formula  space group  theory  unit cell volume (16 atoms) [Å³]
Ag2S4ScY  Cmm2, orthorhombic  r²SCAN+rVV10  324.6